Calculated properties

Crystal & Space group & Method & Remark & Result \\
\hline
InGaAlSb$_{3}$ & #20 & DFT-PBEsol & - & lowest q = 0 optical phonon frequency ν$_{opt}$ (minus sign if imaginary) 41.12 cm⁻¹; isotropic average of the lattice thermal conductivity tensor at room temperature 11.62 W/m-K; average lattice thermal conductivity of the isotopically pure crystal at room temperature 11.68 W/m-K \\
V$_{2}$CO & #123 & DFT-r2SCAN & not the ground state; doubtful & lowest q = 0 optical phonon frequency ν$_{opt}$ (minus sign if imaginary) 157.7 cm⁻¹ \\
Ru4RhAl5 & P4/m & r²SCAN+SOC & - & atomic volume 13.2 A^3/atom \\
Ag$_{5}$Te$_{3}$ & #140 & r²SCAN+rVV10 & - & Ag 4d PDOS at E$_{F}$ (states/eV/Ag atom) 0.034; Te 5s PDOS at E$_{F}$ (states/eV/Te atom) 0.003; Te 5p PDOS at E$_{F}$ (states/eV/Te atom) 0.31 \\